Computed values

B2 AuSc, (110) surface, film 9.5 angstroms in thickness by HSE06 -> calculated band-gap energy 0.00 eV [experiment: bulk AuSc (CsCl type, Pm-3m): band gap 0 eV (a metal, no gap)]
Cr5NiS8 [P2/m] by HSE06 -> calculated band-gap energy 0.00 eV
BaIrO5 [P-1], (010) surface, 11.6 Å film by HSE06 (remark: doubtful) -> calculated band-gap energy 0.40 eV
Ir2MgLa2 [C2/c] by HSE06 -> calculated band-gap energy 0.00 eV
tantalum monoarsenide [I41md] by HSE06 -> calculated band-gap energy 0.00 eV
K3O4Cl [I4/mmm] by HSE06 -> calculated band-gap energy 0.00 eV
PdNb2 [P4/nmm], keeping the V2Pd lattice by r2SCAN+D3(BJ)-ATM+SOC -> calculated band-gap energy 0.00 eV
cesium tetrafluoroarsenite [C2], (100) surface, film 19.0 angstroms in thickness by PBEsol -> calculated band-gap energy 4.66 eV
NaCaAt3 [P63/mmc], at 1 GPa by LAK -> calculated band-gap energy 1.89 eV
LiCs2AsS4 [Fddd] by HSE06 -> calculated band-gap energy 3.27 eV
NdC6N9 [Cmcm] by r²SCAN (remark: 4f levels left out) -> calculated band-gap energy 3.99 eV
RbNa2ReO4 [I-4] by HSE06 -> calculated band-gap energy 3.13 eV